r2SCAN+rVV10 gives BaHBr(001) [P4/nmm] with a BaTiO3(100) [P4mm] overlayer a work of separation of 0.35 J/m^2, a minimum distance across the interface d_min of 2.81 Å and an interface dipole potential step ΔV of -0.18 eV. r2SCAN+rVV10 gives LaCuO2(01-12) [R-3m] with a LaOCl(001) [P4/nmm] overlayer a work of separation of 0.349 J/m^2, a minimum distance across the interface d_min of 2.98 Å and an interface dipole potential step ΔV of 0.294 eV. r2SCAN+rVV10 predicts that MgTiO3(0001) [R-3] with a TiTc(111) [Pm-3m] overlayer (remark: this method failed a lab check: work of separation) has a work of separation of 1.62 J/m^2. r2SCAN+rVV10 gives Cmcm HfTe5(010) on I4/mmm In(101) a work of separation of 0.317 J/m^2, a minimum distance across the interface d_min of 3.22 Å and a CPD of 0.396 eV. r2SCAN+rVV10 predicts that Ba2PdF6(100) [Cmce] with a BaO(100) [Fm-3m] overlayer has a work of separation of 0.652 J/m^2, a minimum distance across the interface d_min of 2.57 Å and an interface dipole potential step ΔV of -1.32 eV. r2SCAN+rVV10 gives Pnma CaSc2O4(001) on Pa-3 MgSe2(110), fit 2 a work of separation of 0.766 J/m^2, a minimum distance across the interface d_min of 1.97 Å and an interface dipole potential step ΔV of -0.712 eV. r2SCAN+rVV10 gives InGaSb2(001) [P-4m2] [zincblende (100)] with a BaPd(010) [Cmcm] overlayer (remark: this method failed a lab check: work of separation) a work of separation of 1.35 J/m^2. r2SCAN+rVV10 predicts that Te2O5(001) [P2_1] with a HfO2(10-1) [P2_1/c] overlayer has a work of separation of 1.29 J/m^2, a minimum distance across the interface d_min of 1.94 Å and an interface dipole potential step ΔV of -1.35 eV. r2SCAN+rVV10 predicts that La2SiO5(10-1) [P2_1/c] with a ZrO2(110) [Fm-3m] overlayer has a work of separation of 1.93 J/m^2, a minimum distance across the interface d_min of 2.03 Å and an interface dipole potential step ΔV of -0.291 eV. r2SCAN+rVV10 gives KCuO2(010) [Cmcm] with a La2O3(0001) [P-3m1] overlayer a work of separation of 0.288 J/m^2, a minimum distance across the interface d_min of 2.56 Å and an interface dipole potential step ΔV of 2.09 eV. r2SCAN+rVV10 predicts that Cu3NbS4(110) [P-43m] with a RuTe2(110) [Pa-3] overlayer has a work of separation of 0.802 J/m^2, a minimum distance across the interface d_min of 2.32 Å and an interface dipole potential step ΔV of -0.205 eV. r2SCAN+rVV10 gives the CaO(001)/TiAl(101) interface (remark: this method failed a lab check: a work of adhesion's change between two substrates) a work of separation of 1.06 J/m^2, an interfacial work of adhesion (bounded above by 2γ of the metal) of 1.06 J/m^2 and a contact angle (CA) of 119 degrees.